Calculated properties

crystal & space group & theory & conduction-band density-of-states effective mass [m0] & N_c at 300 K [cm⁻³] & CB1–CB2 separation [eV] & hole eff. mass [m0] & DOS effective mass m*_DOS (holes) [m0] & effective density of states in the valence band at 300 K [cm⁻³] \\
\hline
K3Tl(SO4)2 & P-3m1 & r²SCAN & 3.0 & 1.3e+20 & 0.74 & 3.1 & 4.1 & 2.1e+20 \\